crystal  symmetry  case  functional  result
BaCaGa4O8  Imm2  Ga vacancy  DFT-HSE06  charge-state transition level (-1/-3) referenced to the VBM 3.13 eV; charge-state transition level (-1/-3) under the CBM 1.79 eV
Ca2NiCoN2  Pmmm  -  DFT-r2SCAN  electron density-of-states effective mass 1.0 m₀; 300 K effective density of conduction-band states NC 2.7e+19 cm⁻³; energy difference from the first conduction band to the next with the same spin 0.13 eV; effective mass of a hole (m*h) 2.2 m₀; hole DOS effective mass 3.3 m₀; effective valence band density of states (300 K) 1.5e+20 cm⁻³